DFT results

formula	symmetry	method	result
HfZrAg	P4/mmm	r2SCAN	volume of the unit cell (Z = 2) 124.9 Å³
NbNi3P2	Pm	PBE	volume of the unit cell 221.0 Å³; number of atoms in the cell 18
Zr$_{2}$O$_{3}$S	Pmm2	PET-OMat-S (machine-learned potential)	volume of the unit cell 203.2 Å³; number of formula units Z 2
Sc$_{2}$Te$_{3}$ (scandium(III) telluride)	R$\bar{3}$c	PBEsol	volume of the unit cell (hexagonal axes, Z = 6) 871.6 Å³; volume per atom 29.05 Å³
InBN$_{2}$	P$\bar{4}$m2	PBEsol	volume of the unit cell 39.50 Å³; number of formula units Z 1
ScHf$_{3}$	P6$_{3}$/mmc	PBE	volume of the unit cell (Z = 2) 181.8 Å³
MoB$_{4}$ (molybdenum tetraboride)	Immm	PBEsol	volume of the unit cell 83.93 Å³; number of formula units Z 2
rhombohedral nickel carbide	-	r2SCAN	volume of the unit cell (hexagonal axes, Z = 6) 230.0 Å³
Rh2Al2Bi	P-3m1	r²SCAN+rVV10	volume of the unit cell 88.05 Å³; number of atoms in the cell 5
Cs$_{3}$Na$_{2}$TaO$_{5}$	P$\bar{1}$	r2SCAN	volume of the unit cell (Z = 2) 423.1 Å³
TbRh3B2	P6/mmm	r2SCAN	volume of the unit cell 78.48 Å³; number of atoms in the cell 6; volume per atom 13.08 Å³
ZrTiN2	R-3m	PBEsol	volume of the unit cell (hexagonal axes) 126.9 Å³; number of formula units Z 3; volume per atom 10.57 Å³
Tl$_{5}$Ce$_{2}$F$_{12}$	C2/m	r²SCAN+U	volume of the unit cell 753.2 Å³; number of formula units Z 2
B20 ruthenium monosilicide	-	vdW-DF-cx	volume of the unit cell 105.3 Å³; number of formula units Z 4
willemite-type zinc germanate	-	PBEsol	volume of the unit cell (hexagonal axes, 126 atoms) 1676 Å³; volume per atom 13.30 Å³
NaSe (sodium diselenide)	P6$_{3}$/mmc	vdW-DF3-opt1	volume of the unit cell 197.1 Å³; number of atoms in the cell 8; volume per atom 24.64 Å³
SrN2	I4/mmm	PBE	volume of the unit cell 93.43 Å³; number of formula units Z 2; volume per atom 15.57 Å³
YSc$_{2}$MgIn$_{4}$	R$\bar{3}$m	r2SCAN	volume of the unit cell (hexagonal axes) 565.2 Å³; number of formula units Z 3
Ga$_{2}$F$_{3}$	C2/m	PET-OMAD-S (machine-learned potential)	volume of the unit cell (20 atoms) 283.6 Å³
CdGa$_{2}$SiO$_{6}$	R3	HSE06	volume of the unit cell (hexagonal axes) 297.4 Å³; number of atoms in the cell 30
SrCaAg$_{2}$	P4/mmm	optB88-vdW	volume of the unit cell 105.0 Å³; number of formula units Z 1; volume per atom 26.26 Å³
Li$_{2}$PbGeS$_{4}$	I$\bar{4}$2m	r²SCAN+rVV10+SOC	volume of the unit cell (16 atoms) 329.3 Å³
W2NiB2	Immm	LDA	volume of the unit cell 99.75 Å³; number of atoms in the cell 10; volume per atom 9.975 Å³
YMgZn	Pnma	r2SCAN	volume of the unit cell 266.6 Å³; number of atoms in the cell 12; volume per atom 22.22 Å³
MgCd$_{5}$Ga$_{2}$	Amm2	PBEsol	volume of the unit cell 325.0 Å³; number of atoms in the cell 16
ScCl$_{3}$ (scandium chloride)	R$\bar{3}$	optB88-vdW	volume of the unit cell (hexagonal axes) 614.2 Å³; number of atoms in the cell 24
SrLaNaSSe₂	No. 63	PET-OMat-S (machine-learned potential)	volume of the unit cell (24 atoms) 669.8 Å³
In$_{4}$SiGe$_{3}$P$_{4}$	Cm	Hartree-Fock	volume of the unit cell 612.0 Å³; number of formula units Z 2
ZnSn$_{3}$	P6$_{3}$/mmc	r2SCAN	volume of the unit cell 194.4 Å³; number of atoms in the cell 8
alpha′-NaV$_{2}$O$_{5}$	-	HSE06	volume of the unit cell 200.8 Å³; number of formula units Z 2
MgSrRh$_{4}$	F$\bar{4}$3m	PET-OMAD-S (machine-learned potential)	volume of the unit cell 408.9 Å³; number of formula units Z 4; volume per atom 17.04 Å³
FeCoAl$_{2}$	P4/mmm	r2SCAN	volume of the unit cell 46.96 Å³; number of formula units Z 1; volume per atom 11.74 Å³